formula  symmetry  case  method  isomer shift at Ru nuclei with respect to a metallic Ru absorber [mm/s]  e²qQ for Ru [mm/s]  principal component of the electric field gradient at the ruthenium site [×10²¹ V/m²]  Ru-site field-gradient asymmetry parameter
MnRuPt6  C2/m  99Ru Mössbauer spectrum  DFT-r2SCAN  -0.40  0.16  2.04  0.72
NbRu2Au  P4/mmm  99Ru Mössbauer spectrum  DFT-r2SCAN  -0.20  0.26  3.35  0.37
CrFeRuSi  F-43m  99Ru Mössbauer spectrum  DFT-r2SCAN  -0.16  -0.04  -0.48  0.00
ZrRuAl2  P4/mmm  99Ru Mössbauer spectrum  DFT-r2SCAN  -0.42  0.21  2.67  0.00